Calculated properties

formula  symmetry  functional  result
clinopyroxene CaFeGe₂O₆  -  r²SCAN+U  principal EFG component V_zz at the Ca site -2.67 ×10²¹ V/m²; EFG asymmetry parameter η at the Ca site 0.94; absolute value of the nuclear quadrupole coupling constant of calcium 2.64 MHz; highest Ca NQR frequency 0.511 MHz; principal EFG component V_zz at the Fe site 19.9 ×10²¹ V/m²; EFG asymmetry parameter η at the Fe site 0.16
monoclinic Rb₃VO₃S  P2₁/m  DFT-r2SCAN  principal EFG component V_zz at the V site 4.61 ×10²¹ V/m²; EFG asymmetry parameter η at the V site 0.18; absolute value of the nuclear quadrupole coupling constant of vanadium 5.79 MHz; highest V NQR frequency 1.24 MHz; principal EFG component V_zz at the S site 4.04 ×10²¹ V/m²; EFG asymmetry parameter η at the S site 0.06
tetragonal MgMnPt₂  I4/mmm  DFT-r2SCAN  principal EFG component V_zz at the Mg site -0.53 ×10²¹ V/m²; EFG asymmetry parameter η at the Mg site 0.00; absolute value of the nuclear quadrupole coupling constant of magnesium 2.57 MHz; highest Mg NQR frequency 0.772 MHz; principal EFG component V_zz at the Mn site -2.08 ×10²¹ V/m²; EFG asymmetry parameter η at the Mn site 0.00
monoclinic La₁₅GdO₂₄  C2  DFT-r2SCAN  principal EFG component V_zz at the Gd site -10.6 ×10²¹ V/m²; EFG asymmetry parameter η at the Gd site 0.14; absolute value of the nuclear quadrupole coupling constant of gadolinium 327 MHz; highest Gd NQR frequency 164 MHz
monoclinic C₄HCl₂NO₂  P2₁/c  r²SCAN+rVV10  principal EFG component V_zz at the H site 2.89 ×10²¹ V/m²; EFG asymmetry parameter η at the H site 0.16; absolute value of the nuclear quadrupole coupling constant of hydrogen 0.200 MHz; highest H NQR frequency 0.158 MHz; principal EFG component V_zz at the N site -6.61 ×10²¹ V/m²; EFG asymmetry parameter η at the N site 0.26
hexagonal Ti₂N₂S  P6₃/mmc  DFT-r2SCAN  principal EFG component V_zz at the Ti site 1.81 ×10²¹ V/m²; EFG asymmetry parameter η at the Ti site 0.00; absolute value of the nuclear quadrupole coupling constant of titanium 10.8 MHz; highest Ti NQR frequency 2.32 MHz; principal EFG component V_zz at the N site -0.19 ×10²¹ V/m²; EFG asymmetry parameter η at the N site 0.00
Sr9CaSi6  I4/m  DFT-r2SCAN  principal EFG component V_zz at the Ca site 4.66 ×10²¹ V/m²; EFG asymmetry parameter η at the Ca site 0.00; absolute value of the nuclear quadrupole coupling constant of calcium 4.60 MHz; highest Ca NQR frequency 0.986 MHz
triclinic KMo₂Br₁₁  P1̄  r²SCAN+U+rVV10  principal EFG component V_zz at the K site 0.45 ×10²¹ V/m²; EFG asymmetry parameter η at the K site 0.58; absolute value of the nuclear quadrupole coupling constant of potassium 0.655 MHz; highest K NQR frequency 0.345 MHz
BaCu2Ga5  Immm  DFT-r2SCAN  principal EFG component V_zz at the Ba site 3.57 ×10²¹ V/m²; EFG asymmetry parameter η at the Ba site 0.02; absolute value of the nuclear quadrupole coupling constant of barium 20.4 MHz; highest Ba NQR frequency 10.2 MHz; principal EFG component V_zz at the Cu site 0.60 ×10²¹ V/m²; EFG asymmetry parameter η at the Cu site 0.57
tetragonal MnNi₂Rh  I4̄m2  DFT-r2SCAN  principal EFG component V_zz at the Mn site -1.09 ×10²¹ V/m²; EFG asymmetry parameter η at the Mn site 0.00; absolute value of the nuclear quadrupole coupling constant of manganese 8.70 MHz; highest Mn NQR frequency 2.61 MHz; principal EFG component V_zz at the Rh site 0.54 ×10²¹ V/m²; EFG asymmetry parameter η at the Rh site 0.00
tetragonal TaRh₂Cu  P4/mmm  DFT-r2SCAN  principal EFG component V_zz at the Ta site -2.22 ×10²¹ V/m²; EFG asymmetry parameter η at the Ta site 0.00; absolute value of the nuclear quadrupole coupling constant of tantalum 170 MHz; highest Ta NQR frequency 36.4 MHz; principal EFG component V_zz at the Rh site -7.87 ×10²¹ V/m²; EFG asymmetry parameter η at the Rh site 0.88
Sr3Ga3SbSi2O14  P321  DFT-r2SCAN  principal EFG component V_zz at the Sr site 2.93 ×10²¹ V/m²; EFG asymmetry parameter η at the Sr site 0.35; absolute value of the nuclear quadrupole coupling constant of strontium 21.6 MHz; highest Sr NQR frequency 3.57 MHz; principal EFG component V_zz at the Ga site -6.58 ×10²¹ V/m²; EFG asymmetry parameter η at the Ga site 0.11
rhombohedral Rb₂Zn₃AcF₁₂  R3̄m  DFT-r2SCAN  principal EFG component V_zz at the Rb site -0.11 ×10²¹ V/m²; EFG asymmetry parameter η at the Rb site 0.00; absolute value of the nuclear quadrupole coupling constant of rubidium 0.349 MHz; highest Rb NQR frequency 0.175 MHz; principal EFG component V_zz at the Zn site -2.02 ×10²¹ V/m²; EFG asymmetry parameter η at the Zn site 0.24
tetragonal ordered MgTe₀.₈S₀.₂  I4̄m2  r²SCAN+rVV10  principal EFG component V_zz at the S site -4.48 ×10²¹ V/m²; EFG asymmetry parameter η at the S site 0.00; absolute value of the nuclear quadrupole coupling constant of sulfur 7.51 MHz; highest S NQR frequency 3.76 MHz
monoclinic CrCl₂F₄  C2/m  r²SCAN+rVV10  principal EFG component V_zz at the Cr site 10.2 ×10²¹ V/m²; EFG asymmetry parameter η at the Cr site 0.58; absolute value of the nuclear quadrupole coupling constant of chromium 37.1 MHz; highest Cr NQR frequency 19.5 MHz; principal EFG component V_zz at the Cl site 48.1 ×10²¹ V/m²; EFG asymmetry parameter η at the Cl site 0.51
orthorhombic Cd(SH)I  Pmn2₁  r²SCAN+rVV10  principal EFG component V_zz at the S site 10.8 ×10²¹ V/m²; EFG asymmetry parameter η at the S site 0.09; absolute value of the nuclear quadrupole coupling constant of sulfur 18.1 MHz; highest S NQR frequency 9.08 MHz; principal EFG component V_zz at the I site -22.5 ×10²¹ V/m²; EFG asymmetry parameter η at the I site 0.81